Simulation summary

## BiScO3 (R3c)
r2SCAN with spin-orbit coupling results
r²SCAN spin-splitting energy ΔE at the VBM: 8 meV
conduction-band-edge spin splitting calculated with r²SCAN: 241 meV
r²SCAN linear spin-splitting constant α_CBM: 0.99 eV Å
Rashba contribution to the spin texture at the conduction band edge (r2SCAN): 70 %
uniaxial spin fraction at the CB edge (r2SCAN): 94 %